1. orthorhombic InAl₄P₄As (No. 44): SevenNet-l3i5 (machine-learned potential) cell volume 447.4 Å³, number of formula units Z 2, volume per atom 22.37 Å³
2. tetragonal MgAl₂GeAs₄ (No. 82): r²SCANh cell volume (Z = 2) 377.0 Å³